First-principles data

Q: What does DFT-PBEsol give for CaC2-type barium dioxide ((001) biaxial strain, ε = +2.4%)?
A: The min. optical phonon freq. at Γ (imag. as negative) is 99.00 cm^-1.